Calculated properties

orthorhombic NiVO4 (Imma) by r²SCAN+U => Néel transition temperature 17 K, magnetic transition temperature from mean-field theory (MFT) 30 K, asymptotic Curie temperature -22 K, width of the magnon spectrum 16 meV, maximum spin-wave velocity 8.7 km/s, slowest magnon speed 2.1 km/s
rhombohedral Mg2FeNbO6 (R3) by r²SCAN+U => Néel transition temperature 16 K, magnetic transition temperature from mean-field theory (MFT) 20 K, asymptotic Curie temperature -32 K, width of the magnon spectrum 2.7 meV, maximum spin-wave velocity 1.9 km/s, slowest magnon speed 1.0 km/s